First-principles data

- monoclinic La₃Tl₃Se₂STe₃ (space group Cm, #8): OFR2 calculated E_gap 1.47 eV
- tetragonal Pd₄ZnAl₃ (space group I4/mmm, #139): r²SCAN spectral bandwidth of optical hyperbolicity 0.00 eV, chroma 47, L* colour parameter 84, a* value 5, b* 47, minimum ħω_p over polarizations 7.99 eV
- orthorhombic Sc₇Rh₂Te₂ (space group Imm2, #44): r²SCAN ε2^inter(0.5 eV) 51, ε2^inter(0.75 eV) 40, ε2^inter(1 eV) 33, ε2^inter(1.25 eV) 25, ε2^inter(1.5 eV) 17, ε2^inter(2 eV) 12
- triclinic Mn₂FeGaO₆ (space group P1, #1): r2SCAN+U calculated E_gap 0.43 eV
- orthorhombic MgPt₇Ge₂Bi₂ (space group Fmmm, #69), Sb incorporated on the Ge sublattice (Sb(Ge)), 1-in-4 replacement: AM05 (remark: doubtful: it includes the strain energy of another functional's geometry) energy of substitution -0.08 eV
- hexagonal Co₅Si₃ (space group P6₃/mcm, #193): r²SCAN E_form -0.31 eV/atom
- monoclinic CoNi₈Ir₂ (space group C2/m, #12): r²SCAN density of electronic states at εF 1.01 per eV per atom
- interface of KNbO3 with LaSc0.75Al0.25O3 grown on LaSc0.75Al0.25O3(001): a dielectric-dependent hybrid+SOC (remark: this method failed a lab check: barrier for electrons) conduction-band offset (second layer minus the first layer) 3.271 eV
- rhombohedral NaIn₂TiCl₆ (space group R3̄, #148): HSE06 net magnetization 0.10 μB per atom
- Ga3O3(PO4) (space group R3m), interstitial O: HSE06 (remark: further charges may be stable) transition level ε(2+/+) measured from the VBM 0.68 eV, transition level ε(2+/+) measured down from the CBM 4.75 eV, transition level ε(+/0) measured from the VBM 1.82 eV, transition level ε(+/0) measured down from the CBM 3.61 eV, transition level ε(0/2−) measured from the VBM 3.08 eV, transition level ε(0/2−) measured down from the CBM 2.36 eV
- orthorhombic Na₃TcBr₈ (space group C222, #21): r2SCAN+rVV10 nearest-neighbour bond length d(Tc–Br) 2.51 angstrom, nearest-neighbour bond length d(Na–Br) 2.81 angstrom
- Y2Rh5GeB2 (space group P4/mbm): r²SCAN electron occupation of the 4d subshell per yttrium atom 2.0, occupied Y 4d band centre relative to EF -3.45 eV, electron occupation of the 4d subshell per rhodium atom 8.3, occupied Rh 4d band centre relative to EF -3.12 eV, electron occupation of the 4s subshell per germanium atom 1.4, occupied Ge 4s band centre relative to EF -9.52 eV